Computed values

Calculations on triclinic CrInF3 in No. 2 with r2SCAN+U+rVV10 yield a cell volume per atom of 15.5 Å³ per atom.